Calculated properties

InGa4As3Sb2 (space group R3m) | r2SCAN | unit cell volume (hexagonal axes) 790.4 Å³ | number of formula units Z 3
TlErZnS3 (space group Cmcm, orthorhombic) | r2SCAN | volume of the conventional unit cell (Z = 4) 584.4 Å³
NbPt2Ni (space group I4/mmm, tetragonal) | PET-OMat-S (machine-learned potential) | volume of the conventional unit cell (8 atoms) 118.7 Å³ | volume per atom 14.84 Å³
Pb3HgSnS5 (space group R3m, rhombohedral) | AM05 | volume of the conventional unit cell (hexagonal axes, 30 atoms) 742.0 Å³
Sc2Ir3PtSi4 (space group P-4m2, tetragonal) | r2SCAN | unit cell volume 158.7 Å³ | number of formula units Z 1
Mg3Al14O24 (space group Cm, monoclinic) | r²SCAN+rVV10 | cell volume 765.1 Å³ | number of formula units Z 2
CsAgPO4 (space group Cmme, orthorhombic) | r2SCAN | unit cell volume (28 atoms) 490.6 Å³
Zn2Sn2AsBi3 (space group C2, monoclinic) | LDA | cell volume 487.0 Å³ | number of atoms in the cell 16
α-Bi2O3 (space group P2_1/c, monoclinic) | RPBE | unit cell volume 377.0 Å³ | number of atoms in the cell 20 | volume per atom 18.85 Å³
Cu5AgAu4 (space group Pmmm, orthorhombic) | r2SCAN | volume of the unit cell (Z = 1) 145.0 Å³
NbCdBr4 (space group C2/m) | r²SCAN+D3(BJ) | unit cell volume 325.1 Å³ | number of atoms in the cell 12
Pb3O4 (space group Pbam, orthorhombic) | HSE06 | cell volume 244.3 Å³ | number of atoms in the cell 14